Task: estimate the r2SCAN meta-GGA result for CaLaCuGe in F-43m.
Answer: cell volume (Z = 4) 387.7 Å³

Task: estimate the r²SCAN+U result for CoRuO$_{3}$ in R-3, No. 148.
Answer: cell volume (hexagonal axes, 30 atoms) 312.3 Å³

Q: What does DFT (PBEsol) give for KYO$_{2}$ in R-3m, No. 166?
A: The cell volume (hexagonal axes, 12 atoms) is 188.2 Å³ and the volume per atom is 15.68 Å³.

Q: What does r²SCAN+U+rVV10 give for CoMnO4 in Pmm2?
A: The cell volume (Z = 1) is 58.68 Å³ and the volume per atom is 9.780 Å³.

Q: What does r2SCAN meta-GGA give for Co2Cu2Ni in P1?
A: The cell volume is 55.41 Å³ and the number of atoms in the cell is 5.

Task: estimate the revPBE result for PdIn in Pm-3m, No. 221.
Answer: cell volume (2 atoms) 36.92 Å³

Task: estimate the r2SCAN meta-GGA result for Y$_{8}$FeSb$_{3}$Te$_{4}$ in R-3m, No. 166.
Answer: cell volume (hexagonal axes) 1397 Å³ and number of atoms in the cell 48

Task: estimate the r²SCAN+rVV10 result for CoAu$_{5}$ in P4/mmm, No. 123.
Answer: cell volume 98.60 Å³ and number of atoms in the cell 6

Q: What does SevenNet-0 (machine-learned potential) give for TmHg in Pm-3m, No. 221?
A: The cell volume (Z = 1) is 49.85 Å³ and the volume per atom is 24.92 Å³.

Task: estimate the DFT (PBEsol) result for Fe$_{4}$CoSi in P4/mmm, No. 123.
Answer: cell volume (6 atoms) 64.40 Å³

Task: estimate the rVV10 result for LiAlS$_{2}$ in I-42d, No. 122.
Answer: cell volume 318.9 Å³ and number of atoms in the cell 16

Q: What does vdW-DF-cx give for NbRu2Cu in Fm-3m?
A: The cell volume (16 atoms) is 225.8 Å³.

Task: estimate the MACE-MPA-0 (machine-learned potential) result for NaMg$_{14}$Nb in P-6m2, No. 187.
Answer: cell volume (Z = 1) 362.5 Å³

Task: estimate the DFT (PBEsol) result for CsRbH$_{2}$ in P4/mmm, No. 123.
Answer: cell volume 95.26 Å³, number of formula units Z 1 and volume per atom 23.82 Å³

Task: estimate the DFT (PBEsol) result for omega-Zr in P6/mmm.
Answer: cell volume 66.33 Å³ and number of atoms in the cell 3

Q: What does HSE06+D3 give for Cd$_{2}$AsI in Pmc2$_{1}$, No. 26?
A: The cell volume (8 atoms) is 254.4 Å³.

Task: estimate the r2SCAN meta-GGA result for Sr$_{2}$NiP in Amm2, No. 38.
Answer: cell volume (8 atoms) 203.1 Å³

Task: estimate the r2SCAN meta-GGA result for Y$_{2}$AgSe in Cmcm, No. 63.
Answer: cell volume 392.5 Å³ and number of formula units Z 4

Task: estimate the DFT (PBEsol) result for BaSrCaMoO$_{6}$ in F-43m, No. 216.
Answer: cell volume (40 atoms) 568.7 Å³

Q: What does r²SCAN+rVV10 give for K$_{3}$Ce$_{2}$PuTe$_{6}$ in C2/m, No. 12?
A: The cell volume is 895.9 Å³ and the number of atoms in the cell is 24.

Task: estimate the r2SCAN meta-GGA result for Hf$_{2}$NiN in Cmcm, No. 63.
Answer: cell volume 223.0 Å³ and number of atoms in the cell 16

Task: estimate the r2SCAN meta-GGA result for ReWCr$_{10}$ in P-1, No. 2.
Answer: cell volume (12 atoms) 144.9 Å³

Task: estimate the r2SCAN meta-GGA result for Li$_{3}$TaO$_{4}$ in Pmn2$_{1}$, No. 31.
Answer: cell volume 178.6 Å³, number of atoms in the cell 16 and volume per atom 11.16 Å³

Q: What does r2SCAN meta-GGA give for MnIrSn in F-43m, No. 216?
A: The cell volume (12 atoms) is 231.1 Å³.